DFT results

ZrEr3K3S8 (space group R-3m) was studied in r2SCAN+rVV10, where its closest Zr–S contact distance equals 2.60 Å, its closest Er–S contact distance equals 2.70 Å and its closest K–S contact distance equals 3.15 Å.
AlSr2SbS5 (space group Cmc21) was studied in r2SCAN meta-GGA, where its closest Al–S contact distance equals 2.21 Å, its closest Sb–S contact distance equals 2.46 Å and its closest Sr–S contact distance equals 3.02 Å.
Ga3Ta2Hf4C3 (space group C2/c) was studied in r2SCAN meta-GGA, where its closest Ta–C contact distance equals 2.16 Å, its closest Hf–C contact distance equals 2.26 Å and its closest Ta–Ga contact distance equals 2.82 Å.
Within r2SCAN meta-GGA, PaRbO2S (space group P4mm) is found to have a closest Pa–O contact distance of 2.18 Å, a closest Pa–S contact distance of 2.69 Å and a closest Rb–S contact distance of 3.10 Å.
Within r2SCAN meta-GGA, Fe12CaB6 (space group R-3m) is found to have a closest Fe–B contact distance of 2.06 Å and a closest Ca–B contact distance of 3.05 Å.
Within r2SCAN meta-GGA, Au2GdLaGe2 (space group P3m1) is found to have a closest Au–Ge contact distance of 2.59 Å, a closest Gd–Au contact distance of 3.06 Å and a closest La–Ge contact distance of 3.13 Å.
Within r2SCAN+U, Zn3CoFe8O16 (space group P-4m2) is found to have a closest Co–O contact distance of 1.97 Å, a closest Zn–O contact distance of 1.97 Å and a closest Fe–O contact distance of 2.03 Å.
Within r2SCAN meta-GGA, CuY4Se3 (space group I4/mmm) is found to have a closest Y–Cu contact distance of 2.81 Å and a closest Y–Se contact distance of 2.87 Å.
Ga2Pt3Mg3 (space group P63/mcm) was studied in r2SCAN meta-GGA, where its minimum Ga–Ga interatomic distance equals 2.61 Å, its closest Mg–Pt contact distance equals 2.68 Å and its closest Pt–Ga contact distance equals 2.68 Å.
Within r2SCAN meta-GGA, Ti5GeSb3 (space group P63/mcm) is found to have a closest Ti–Ge contact distance of 2.58 Å, a minimum Ti–Ti interatomic distance of 2.76 Å and a closest Ti–Sb contact distance of 2.80 Å.
Within r2SCAN meta-GGA, CsSbF6 (space group R-3) is found to have a closest Sb–F contact distance of 1.90 Å and a closest Cs–F contact distance of 3.11 Å.
Within r2SCAN+rVV10, C6H4Cl2N2NiS (space group Pmma) is found to have a closest C–H contact distance of 1.08 Å, a closest C–N contact distance of 1.35 Å, a closest N–S contact distance of 1.62 Å, a closest Ni–N contact distance of 2.08 Å and a closest Ni–Cl contact distance of 2.41 Å.
Rb2NpCl2F4 (space group C2/m) was studied in r2SCAN+rVV10, where its closest Np–F contact distance equals 2.14 Å, its closest Np–Cl contact distance equals 2.66 Å and its closest Rb–F contact distance equals 2.84 Å.
Within r2SCAN meta-GGA, Y2Ru5GeB2 (space group P4/mbm) is found to have a closest Ru–B contact distance of 2.24 Å, a closest Ru–Ge contact distance of 2.65 Å and a closest Y–B contact distance of 2.71 Å.
Within r2SCAN meta-GGA, SnCuIrMg (space group F-43m) is found to have a closest Ir–Sn contact distance of 2.74 Å, a closest Mg–Cu contact distance of 2.74 Å and a closest Mg–Ir contact distance of 2.74 Å.
Within r2SCAN+rVV10, CsNH4O (space group C2/m) is found to have a closest O–H contact distance of 0.97 Å, a closest N–H contact distance of 1.03 Å and a closest Cs–O contact distance of 2.98 Å.